When LaCu10Ag (space group Pmmm) is calculated with r2SCAN, the energy above hull is 75 meV/atom, the cohesive energy is 3.83 eV/atom, the states at Fermi level is 0.30 per eV per atom, the unenhanced Sommerfeld coefficient is 8.4 mJ/(mol K²) and the density is 8.47 g/cm³.
We ran r2SCAN on monoclinic Ag₆ZnAl₅ (space group C2/m) and found that its energy above hull is 34 meV/atom, its cohesive energy is 3.07 eV/atom, its states at Fermi level is 0.32 per eV per atom, its unenhanced Sommerfeld coefficient is 9.1 mJ/(mol K²) and its density is 7.21 g/cm³.
When tetragonal Y₄CSb₂ (space group I4/mmm) is calculated with r2SCAN+rVV10, the energy above hull is 30 meV/atom, the cohesive energy is 5.36 eV/atom, the states at Fermi level is 0.71 per eV per atom, the unenhanced Sommerfeld coefficient is 11.69 mJ/(mol K²), the density is 5.71 g/cm³ and the formation energy with spin-orbit coupling is -0.980 eV/atom.
When Ni2RuPd (space group P4/mmm) is calculated with r2SCAN, the energy above hull is 109 meV/atom, the cohesive energy is 4.82 eV/atom, the states at Fermi level is 0.83 per eV per atom, the unenhanced Sommerfeld coefficient is 7.80 mJ/(mol K²) and the density is 10.91 g/cm³.
We ran r2SCAN on LaNiCuSn2 (space group P4/nmm) and found that its energy above hull is 0.0 meV/atom, its cohesive energy is 4.36 eV/atom, its states at Fermi level is 0.42 per eV per atom, its unenhanced Sommerfeld coefficient is 4.95 mJ/(mol K²), its density is 7.96 g/cm³ and its formation energy with spin-orbit coupling is -0.564 eV/atom.
We ran r2SCAN on monoclinic ScPd₈In₂ (space group C2/m) and found that its energy above hull is 61 meV/atom, its cohesive energy is 4.38 eV/atom, its states at Fermi level is 0.43 per eV per atom, its unenhanced Sommerfeld coefficient is 11.1 mJ/(mol K²) and its density is 10.55 g/cm³.
We ran r2SCAN on Mg2Ni9P3 (space group C2/c) and found that its energy above hull is 31 meV/atom, its cohesive energy is 4.43 eV/atom, its states at Fermi level is 0.54 per eV per atom, its unenhanced Sommerfeld coefficient is 17.9 mJ/(mol K²) and its density is 6.96 g/cm³.
We ran r2SCAN on BaZnSi2 (space group Pnma) and found that its energy above hull is 59 meV/atom, its cohesive energy is 3.55 eV/atom, its states at Fermi level is 0.15 per eV per atom, its unenhanced Sommerfeld coefficient is 1.44 mJ/(mol K²) and its density is 4.77 g/cm³.
When tetragonal TaV₂Mo (space group P4/mmm) is calculated with r2SCAN, the energy above hull is 110 meV/atom, the cohesive energy is 5.79 eV/atom, the states at Fermi level is 1.17 per eV per atom, the unenhanced Sommerfeld coefficient is 11.08 mJ/(mol K²), the density is 10.48 g/cm³ and the formation energy with spin-orbit coupling is -0.062 eV/atom.
When cubic SrLaIn₄ (space group F4̄3m) is calculated with r2SCAN, the energy above hull is 91 meV/atom, the cohesive energy is 3.11 eV/atom, the states at Fermi level is 0.58 per eV per atom, the unenhanced Sommerfeld coefficient is 8.22 mJ/(mol K²) and the density is 6.79 g/cm³.
We ran r2SCAN on hexagonal Sc₃RhGa₃Sn₂ (space group P6̄2m) and found that its energy above hull is 44 meV/atom, its cohesive energy is 4.31 eV/atom, its states at Fermi level is 0.28 per eV per atom, its unenhanced Sommerfeld coefficient is 5.94 mJ/(mol K²), its density is 6.50 g/cm³ and its formation energy with spin-orbit coupling is -0.690 eV/atom.
When tetragonal La₂Pd₃AuAl₄ (space group P4̄m2) is calculated with r2SCAN, the energy above hull is 31 meV/atom, the cohesive energy is 4.66 eV/atom, the states at Fermi level is 0.70 per eV per atom, the unenhanced Sommerfeld coefficient is 16.5 mJ/(mol K²), the density is 7.47 g/cm³ and the formation energy with spin-orbit coupling is -0.868 eV/atom.